First-principles data

Within LDA, MoCr5 (Cmmm) is found to have a unit cell volume of 139.1 Å³ and a number of formula units Z of 2.